DFT results

| compound | space group | functional | result |
|---|---|---|---|
| BaSnCl$_4$ | P4/mmm | HSE | volume of the unit cell 181.0 Å³; number of atoms in the cell 6 |
| CuBr | P6222 | HSE06+D3 | volume of the unit cell 120.4 Å³; number of atoms in the cell 6; volume per atom 20.06 Å³ |
| K$_2$BaAu$_4$ | Immm | r²SCAN | volume of the unit cell 428.5 Å³; number of atoms in the cell 14; volume per atom 30.61 Å³ |
| Zr3AuAl3Si2 | P-62m | r²SCAN | volume of the unit cell (Z = 1) 156.2 Å³ |
| Ta$_2$NbTiN$_4$ | Pmm2 | HSEsol | volume of the unit cell 81.86 Å³; number of atoms in the cell 8; volume per atom 10.23 Å³ |
| Ga4P3As | Pmm2 | PET-OMat-S (machine-learned potential) | volume of the unit cell 172.4 Å³; number of atoms in the cell 8 |
| MnZnGa$_4$O$_8$ | F-43m | MACE-MPA-0 (machine-learned potential) | volume of the unit cell 620.1 Å³; number of formula units Z 4 |
| CdGeBi$_2$ | I-42d | OFR2 | volume of the unit cell (Z = 4) 541.7 Å³ |
| TaRuN$_2$ | P-6m2 | PET-OMat-S (machine-learned potential) | volume of the unit cell (4 atoms) 42.71 Å³ |
| Rb2LiLuCl6 | I4/m | r2SCAN+rVV10 | volume of the unit cell 525.4 Å³; number of atoms in the cell 20 |
| ZB indium monoarsenide | - | r2SCAN+rVV10 | volume of the unit cell (Z = 4) 225.0 Å³; volume per atom 28.13 Å³ |
| CoPdNi$_4$B$_2$ | Pm | SevenNet-l3i5 (machine-learned potential) | volume of the unit cell 79.35 Å³; number of atoms in the cell 8; volume per atom 9.919 Å³ |